When K2CuO2 in Cmmm is calculated with r2SCAN+rVV10, the density is 3.79 g/cm³, the energy above competing phases is 71 meV/atom and the cohesive energy is 3.50 eV/atom.
When RbSnF3 in Pmn21 is calculated with rev-vdW-DF2, the density is 4.26 g/cm³ and the energy above competing phases is 38 meV/atom.
When sulvanite Cu3VS4 is calculated with r2SCAN+rVV10, the density is 4.04 g/cm³, the energy above competing phases is -98 meV/atom and the cohesive energy is 4.40 eV/atom. Experiment gives Cu3VS4 (P-43m) a density of 4 g/cm³ (sulvanite, specific gravity, natural mineral).
We ran r2SCAN+D4 on GeTe in P-43m and found that its density is 6.34 g/cm³. Experimentally, GeTe (R3m) has a density of 6.14 g/cm³.